Simulation summary

Within HSEsol+SOC, CuGaSeTe (space group I2_12_12_1) is found to have a volume of the conventional unit cell of 383.6 Å³ and a number of formula units Z of 4.

Cr4MnCoC2 (space group Pmn2_1) was studied in PBE, where its unit-cell volume (16 atoms) equals 152.3 Å³.

Within r2SCAN+SOC, Y3LuZr2P6 (space group Amm2) is found to have a volume of the conventional unit cell (Z = 2) of 501.2 Å³.

AgCuZnSiTe4 (space group Pc) was studied in r2SCAN, where its volume of the conventional unit cell equals 450.9 Å³ and its number of atoms in the cell equals 16.

Within OFR2, Ir3Au (space group P4/mmm) is found to have a unit cell volume (Z = 1) of 59.46 Å³.

HfGaSi (space group Imma) was studied in PET-OMat-S (machine-learned potential), where its cell volume (Z = 4) equals 195.3 Å³.

Within r2SCAN+D3(BJ)-ATM+SOC, ThIrSi3 (space group I4mm) is found to have a volume of the conventional unit cell of 174.8 Å³ and a number of formula units Z of 2.

Within HSE06, CuNb2S6 (space group P-1) is found to have a volume of the conventional unit cell of 196.8 Å³, a number of formula units Z of 1 and a volume per atom of 21.87 Å³.